{"compound": "ScTiB4", "space_group": "P6/mmm, hexagonal", "method": "the RPA on formation and cohesion (on PBEsol's orbitals)", "remark": "from hcp Ti", "E_f (RPA) [eV per atom]": -0.96}
{"compound": "La2Pt2Sb", "space_group": "P4/mbm, tetragonal", "method": "the RPA on formation and cohesion (on PBEsol's orbitals)", "E_f (RPA) [eV per atom]": -1.10}
{"compound": "Zr2Rh", "space_group": "I4/mcm, tetragonal", "method": "the RPA on formation and cohesion (on PBEsol's orbitals)", "remark": "from hcp Zr", "E_f (RPA) [eV per atom]": -0.55}
{"compound": "SnTe2S6", "space_group": "R-3, rhombohedral", "method": "the RPA on formation and cohesion (on PBEsol's orbitals)", "remark": "from white Sn", "E_f (RPA) [eV per atom]": -0.12}